When O4RuSi in Cmmm is calculated with BEEF-vdW, the lowest zone-center optical phonon frequency (negative if imaginary) is 123.6 cm-1.

When NaS4SiY in P2_1 is calculated with r2SCAN, the hull distance is 0.0 meV/atom, the atomization energy per atom is 4.66 eV per atom and the crystal density is 2.81 g/cm^3.

We ran HSE06 on carbon replacing nitrogen in Ag3NO3Se in R3c and found that its (+1/0) charge transition level above the VBM is 0.31 eV, its (+1/0) charge transition level below the CBM is 1.55 eV, its (0/-1) charge transition level above the VBM is 1.19 eV and its (0/-1) charge transition level below the CBM is 0.66 eV.

We ran r2SCAN+U on SrCo4O8 in C2/m (at 600 K) and found that its lattice contribution to the thermal conductivity is 11 W m⁻¹ K⁻¹, its lattice thermal conductivity κ_pure of isotopically pure material is 11 W m⁻¹ K⁻¹, its polycrystalline lattice thermal conductivity (100 nm grain size) is 9.6 W m⁻¹ K⁻¹, its phononic thermal diffusivity is 3.8 mm²/s, its C_V/V is 3.04 MJ/(m³ K) and its heat-capacity-weighted anharmonic linewidth (% of frequency) is 1.4.

We ran r2SCAN+U on monoclinic potassium chromium trifluoride and found that its rms vibrational amplitude of F in the a direction at 298 K is 0.151 Å, its RMS atomic displacement (F, b axis, 298 K) is 0.158 Å and its root-mean-square displacement of fluorine along the c axis at 298 K is 0.151 Å.

We ran r2SCAN + SOC on HSbSr2 in P4/nmm and found that its valence-band spin-splitting energy is 0.00 meV, its valence-band spin-splitting coefficient α is 0.00 eV Å, its conduction-band spin splitting is 0.00 meV and its linear spin-splitting coefficient of the conduction band is 0.00 eV Å.

When Mg2NiO3 in Immm (at 600 K) is calculated with r2SCAN+U, the grain-interior phonon thermal conductivity parallel to a at 100 nm grain size is 10 W m⁻¹ K⁻¹, the lattice contribution to the thermal conductivity along b within one grain of size 100 nm is 7.7 W m⁻¹ K⁻¹ and the c-axis lattice thermal conductivity of a single 100 nm grain is 7.1 W m⁻¹ K⁻¹.

We ran r2SCAN+rVV10 shifted to the HSE06 gap on KNdS2 in R-3m (remark: 4f levels left out) and found that its photon energy at which the direct absorption coefficient reaches 1 μm⁻¹ is 3.65 eV, its calculated excess of the optical onset over the energy gap is 0.53 eV, its photon energy at which the direct absorption coefficient reaches 10 μm⁻¹ is 3.76 eV, its α_dir(589 nm) is 0.00 per μm and its limiting efficiency of a 0.5-micrometre-thick solar cell based on the direct absorption spectrum is 0.6 %.